Calculated properties

MgZnGe2As4 (I-4, tetragonal) by r2SCAN+rVV10 -> total magnetic moment per atom 0.00 Bohr magnetons per atom